DFT results

Li2NpBr6 (P-31m)
functional: r2SCAN+rVV10
electron density of states mass: 10 m_e
effective density of conduction states at 300 K: 8.4e+20 per cm³
distance to the next conduction band of its spin: 0.00 eV
distance to the conduction bottom of the other spin: 0.75 eV
hole mass: 2.4 m_e
hole density of states mass: 1.7 m_e

Ta9NbO25 (I-4)
functional: r²SCAN
electron density of states mass: 3.3 m_e
effective density of conduction states at 300 K: 1.5e+20 per cm³
distance to the next conduction band: 0.00 eV
hole mass: 14 m_e
hole density of states mass: 9.8 m_e
effective density of valence states at 300 K: 7.7e+20 per cm³

C6H22CuN4O8 (P-1, triclinic)
functional: r2SCAN+rVV10
electron density of states mass: 15 m_e
effective density of conduction states at 300 K: 1.4e+21 per cm³
distance to the next conduction band of its spin: 2.34 eV
distance to the conduction bottom of the other spin: 2.37 eV
hole mass: 44 m_e
hole density of states mass: 12 m_e

Na2Ra2UO2S4 (P-1)
functional: r²SCAN
electron density of states mass: 24 m_e
effective density of conduction states at 300 K: 2.9e+21 per cm³
distance to the next conduction band: 0.23 eV
hole mass: 3.8 m_e
hole density of states mass: 4.9 m_e
effective density of valence states at 300 K: 2.8e+20 per cm³

C14H11N3O2S (P-1, triclinic)
functional: r2SCAN+rVV10
electron density of states mass: 6.5 m_e
effective density of conduction states at 300 K: 4.2e+20 per cm³
distance to the next conduction band: 0.03 eV
hole mass: 5.6 m_e
hole density of states mass: 4.4 m_e
effective density of valence states at 300 K: 2.3e+20 per cm³

Cl9K3MgMn2 (P-3m1, trigonal)
functional: r2SCAN+U+rVV10
electron density of states mass: 2.3 m_e
effective density of conduction states at 300 K: 8.6e+19 per cm³
distance to the next conduction band of its spin: 0.01 eV
hole mass: 4.9 m_e
hole density of states mass: 11 m_e
effective density of valence states at 300 K: 9.6e+20 per cm³

AcLiO5U (C2/c, monoclinic)
functional: r²SCAN
electron density of states mass: 22 m_e
effective density of conduction states at 300 K: 2.6e+21 per cm³
distance to the next conduction band: 0.00 eV
hole mass: 1.5 m_e
hole density of states mass: 1.9 m_e
effective density of valence states at 300 K: 6.6e+19 per cm³

C11H20AuClN4O (P-1, triclinic)
functional: r2SCAN+rVV10
electron density of states mass: 3.6 m_e
effective density of conduction states at 300 K: 1.7e+20 per cm³
distance to the next conduction band: 0.93 eV
hole mass: 2.9 m_e
hole density of states mass: 5.1 m_e
effective density of valence states at 300 K: 2.9e+20 per cm³

Li2InGaS4 (I-4)
functional: r²SCAN
electron density of states mass: 0.36 m_e
effective density of conduction states at 300 K: 5.4e+18 per cm³
distance to the next conduction band: 0.89 eV
hole mass: 1.2 m_e
hole density of states mass: 1.5 m_e
effective density of valence states at 300 K: 4.5e+19 per cm³

B2S3 (boron trisulfide) (R-3c, rhombohedral)
functional: r2SCAN+rVV10
electron density of states mass: 0.56 m_e
effective density of conduction states at 300 K: 1.1e+19 per cm³
distance to the next conduction band: 0.69 eV
hole mass: 0.81 m_e
hole density of states mass: 2.4 m_e
effective density of valence states at 300 K: 9.5e+19 per cm³

F8Fe2Mn (I-42m, tetragonal)
functional: r2SCAN+U
electron density of states mass: 41 m_e
effective density of conduction states at 300 K: 6.7e+21 per cm³
distance to the next conduction band of its spin: 0.00 eV
hole mass: 30 m_e
hole density of states mass: 13 m_e
effective density of valence states at 300 K: 1.1e+21 per cm³

Li2MnSe4U (P2/m, monoclinic)
functional: r²SCAN
electron density of states mass: 4.2 m_e
effective density of conduction states at 300 K: 2.1e+20 per cm³
distance to the next conduction band of its spin: 0.17 eV
distance to the conduction bottom of the other spin: 0.61 eV
hole mass: 1.8 m_e
hole density of states mass: 3.7 m_e